r2SCAN+rVV10 predicts that triclinic Li2PbSnCl8 (lithium lead tin chloride) (space group P-1) has a theoretical minimum vertical band gap in the presence of SOC of 2.93 eV.
HSEsol predicts that rhombohedral Sr4Th3Sn2As8 (strontium thorium tin arsenide) (space group R-3m) has a ρ of 6.53 g/cm^3 and a decomposition energy (negative if stable) of 1 meV per atom.
r²SCAN gives orthorhombic NaKSiF6 (space group Pnma) a hole eff. mass (b direction) of 6.3 m_0 and an effective hole mass parallel to a of 30 m_0.
r2SCAN+rVV10 with HSE06 band edges gives the H interstitial (H_i) in orthorhombic ordered Hg0.5Zn0.5Se (space group Pna21) (growth conditions giving the lowest defect formation energy) a midgap formation energy of 1.18 eV.
r2SCAN+rVV10 shifted to the HSE06 gap predicts that monoclinic MnB12H12 (space group C2/m) has a direct absorption onset at α = 1 μm⁻¹ of 5.15 eV, a theoretical E_onset − Eg of 0.16 eV, a direct absorption onset at α = 10 μm⁻¹ of 5.45 eV, an optical absorption coefficient for vertical transitions at a wavelength of 589 nm of 0.00 per μm and a photovoltaic efficiency limit of a 0.5 μm film from direct optical transitions of 0.0 %.
vdW-DF2 gives ScAgAlSn (space group Pmmm) an average DOS within approximately ±0.2 eV of the Fermi level of 0.412 states/eV per atom, an average Fermi velocity of 6.670 10⁵ m/s, a ħω_p (directional average) of 5.021 eV and a ρ × λ (directional average) of 14.65 10⁻¹⁶ Ω m².
r²SCAN predicts that triclinic AlVO4 (aluminum vanadium oxide) (space group P-1) (absolute temperature 600 K) has a κL along a in a single 100 nm grain of 3.6 W m⁻¹ K⁻¹, a lattice thermal conductivity along the b axis within a single 100 nm grain of 3.3 W m⁻¹ K⁻¹ and a κL ∥ c (within one 100 nm grain) of 2.9 W m⁻¹ K⁻¹.
r²SCAN predicts that orthorhombic TmAgSe2 (thulium silver selenide) (space group P212121) has a vibrational Helmholtz energy A_vib at 50 K of 19 meV per atom, a vibrational Helmholtz energy A_vib at 100 K of 12 meV per atom, a vibrational Helmholtz energy A_vib at 200 K of -17 meV per atom, a vibrational Helmholtz energy A_vib at 298 K of -58 meV per atom, a vibrational Helmholtz energy A_vib at 600 K of -226 meV per atom and a vibrational Helmholtz energy A_vib at 1000 K of -509 meV per atom.
r²SCAN predicts that tetragonal VMo5Cr4 intermetallic (space group P4/mmm) has a principal component of the electric field gradient at the vanadium site of 0.88 ×10²¹ V/m², a quadrupole asymmetry parameter for vanadium of 0.00, an abs(CQ) for V of 1.10 MHz and a highest-frequency V NQR line of 0.236 MHz.
PBEsol predicts that tetragonal FeMn3Al4 intermetallic (space group P4/mmm) (remark: doubtful: it relaxed to a cell whose proportions differ from the given one's by over 8%; without LO-TO splitting) has an ω_max(Γ) of 367 cm^-1.
r²SCAN gives tetragonal Sr2Pt4ZnGa3 intermetallic (space group P-4m2) an average Bader charge of Sr of 1.44 e, an average Bader charge of Pt of -1.18 e, an average Bader charge of Zn of 0.37 e and an average Bader charge of Ga of 0.49 e.
r²SCAN gives orthorhombic La3Ga5 intermetallic (space group Cmcm) a La 5d orbital occupancy per atom of 2.1, an occupied La 5d band center relative to the Fermi level of -1.78 eV, a La 4f orbital occupancy per atom of 0.1, an occupied La 4f band center relative to the Fermi level of -1.23 eV, a Ga 4s orbital occupancy per atom of 1.1 and an occupied Ga 4s band center relative to the Fermi level of -5.74 eV.
r²SCAN gives monoclinic ordered Sr1.5Ca0.5Cu (space group C2/m) a mean atomic volume of 37 A^3/atom.
r²SCAN predicts that HfNbMnCo (space group F-43m) has a Hf 5d orbital occupancy per atom of 3.2, an occupied Hf 5d band center relative to the Fermi level of -2.41 eV, a Nb 4d orbital occupancy per atom of 4.3, an occupied Nb 4d band center relative to the Fermi level of -2.44 eV, a Mn 3d orbital occupancy per atom of 6.0 and an occupied Mn 3d band center relative to the Fermi level of -1.44 eV.
r²SCAN gives Hf2FeAu (space group P4/mmm) a d ln M/d ln V of 1.76 and an inverse volume compressibility of 149 GPa.
SevenNet-l3i5 (machine-learned potential) gives rhombohedral NaLaHf2O6 (sodium lanthanum hafnium oxide) (space group R3) a lowest zone-center optical phonon frequency (negative if imaginary) of 71.20 cm^-1.
HSE06 fit to orders gives Cu2MgMn3O8 (space group P4332) (transition: Curie) a mean-field Curie temperature from HSE06 energy mapping of 137 K, a Curie-Weiss temperature from HSE06 energy mapping of 137 K, a magnon bandwidth from HSE06 energy mapping of 35 meV and a spin-wave stiffness D from HSE06 energy mapping of 31 meV Å². In the lab, CuMg0.5Mn1.5O4 (alloy, spinel, Fd-3m) shows a Curie-Weiss temperature of 60 K (treated at 900 C in O2, cooled very slowly).
r²SCAN predicts that NaEu3Ti4O12 (space group Pm) has a Eu 5d orbital occupancy per atom of 0.9, an occupied Eu 5d band center relative to the Fermi level of -5.23 eV, a Eu 4f orbital occupancy per atom of 6.6, an occupied Eu 4f band center relative to the Fermi level of -0.50 eV, a Ti 3d orbital occupancy per atom of 2.0 and an occupied Ti 3d band center relative to the Fermi level of -5.73 eV.
r2SCAN+rVV10 predicts that monoclinic Ba5Bi2O2 (barium bismuth oxide) (space group C2/m) has an E_f of -1.9 eV atom⁻¹.
LDA gives TiMo7N8 (space group P-6m2) an average DOS within approximately ±0.4 eV of the Fermi level of 0.421 states/eV per atom.
r2SCAN+rVV10 with HSE06 band edges gives a Mg-for-In substitution (Mg_In) in triclinic In2ZnTeSe3 (space group P1) (1a position (0.49, 0.52, 0.0), optimal growth conditions for forming this defect) (remark: further charges may be stable) an E_f(q = +1, EF = E_VBM) of 2.36 eV, an E_f(q = 0, EF = E_VBM) of 1.43 eV and an E_f(q = -1, EF = E_VBM) of 1.48 eV.
r2SCAN+rVV10 with HSE06 band edges predicts that TiO2 (100) [P42/mnm] on a GeSe (100) [Pnma] substrate has a valence band offset ΔEv (positive if lower in GeSe) of -2.74 eV and a conduction band offset ΔEc (positive if lower in GeSe) of -0.700 eV.
r2SCAN + SOC gives monoclinic C12H16N2O4S2 (space group P21) a band gap Eg including spin-orbit coupling (r2SCAN) of 2.77 eV.
r²SCAN predicts that triclinic Pd4Cu5Ge (palladium copper germanide) (space group P-1) has a ρλ figure of merit along the worst transport axis of 19.4 ×10⁻¹⁶ Ω m².
HSE03 predicts that monoclinic Ag5Ga3 intermetallic (space group C2/m) has an average DOS within approximately ±0.2 eV of the Fermi level of 0.239 states/eV per atom.
r2SCAN+rVV10 predicts that a-Te-Ge (24 at.% Ge, balance Te) (remark: a learned potential made the glass) has a mass density of 5.32 g/cm^3.
a dielectric-dependent hybrid + SOC gives PbSnO3/Sr0.5Ca0.5Zr0.5Sn0.5O3, coherently strained to (001)-oriented PbSnO3 a valence band offset ΔEv (positive if lower in Sr0.5Ca0.5Zr0.5Sn0.5O3) of 1.257 eV, a theoretical band gap Eg of PbSnO3 of 3.003 eV and a theoretical band gap Eg of Sr0.5Ca0.5Zr0.5Sn0.5O3 of 6.523 eV.
r2SCAN + SOC predicts that holes in Ba2InO3F (space group P4/nmm) has a Seebeck coefficient α for a doping density of 1e+18/cm³ at 900 K of 656 uV/K, a Seebeck coefficient α for a doping density of 1e+19/cm³ at 900 K of 457 uV/K, a Seebeck coefficient α for a doping density of 1e+20/cm³ at 900 K of 260 uV/K and a Seebeck coefficient α for a doping density of 1e+21/cm³ at 900 K of 87 uV/K.
r²SCAN gives orthorhombic Ca2ZnMoN4 (calcium zinc molybdenum nitride) (space group Pmn21) an energy separation between the two highest valence bands of 0.00 eV.
r2SCAN+rVV10 predicts that RuAl (110) [Pm-3m] deposited on SrMg2Sb2 (0001) [P-3m1] has a shortest interfacial contact distance of 2.62 angstrom and an interfacial dipole energy of 1.57 eV.
r2SCAN+rVV10 predicts that PrAlO3 (10-14) [R-3c] deposited on GaN (110) [F-43m] has an ideal work of separation of 2.38 J/m^2, a shortest interfacial contact distance of 1.86 angstrom and an interfacial dipole energy of -0.84 eV.
r²SCAN predicts that orthorhombic PdCu5Al6 intermetallic (space group Cmmm) has an interband ε2 at 3 eV of 15 and an interband ε2 at 5 eV of 5.4.